Simulation summary

compound & space group & method & result \\
\hline
Mn5Si2Al & I4/mmm & DFT (r2SCAN) & unit-cell volume (Z = 2) 180.0 Å³; volume per atom 11.25 Å³ \\
CuAu-ordered Ga₂AsP & - & PET-MAD-S 1.6 (machine-learned potential) & unit-cell volume 86.01 Å³; number of formula units Z 1 \\
Ta2NbHg & P4/nmm & DFT (r2SCAN) & unit-cell volume (Z = 2) 150.6 Å³; volume per atom 18.82 Å³ \\
Zr₅Pt₃ & P4̄m2 & EAM (force field) & unit-cell volume (Z = 1) 165.0 Å³ \\
Ga₂Al₂GeO₈ & C2/m & PET-MAD-S 1.6 (machine-learned potential) & unit-cell volume 267.0 Å³; number of formula units Z 2 \\
In₆AlAs₇ & R3m & DFT (PBE) & unit-cell volume (hexagonal axes, 42 atoms) 1205 Å³ \\
Na₂HgSiSe₄ & I4̄2m & hybrid DFT (HSE06) & unit-cell volume 452.6 Å³; number of formula units Z 2 \\
In₂PAs & I4̄2d & GFN1-xTB (tight binding) & unit-cell volume 435.9 Å³; number of formula units Z 4 \\
Si₄C₃Ge & R3m & DFT (LDA) & unit-cell volume (hexagonal axes, Z = 3) 301.4 Å³; volume per atom 12.56 Å³ \\
Fr₇Ni₂Cl₁₁ & C2/m & r2SCAN+U & unit-cell volume 1484 Å³; number of formula units Z 2 \\
ZrTiVN₃ & P3m1 & DFT (PBEsol) & unit-cell volume (Z = 1) 58.94 Å³ \\
Ba₃In₃Ga₂ & P6₃/mmc & DFT (r2SCAN) & unit-cell volume (16 atoms) 505.8 Å³ \\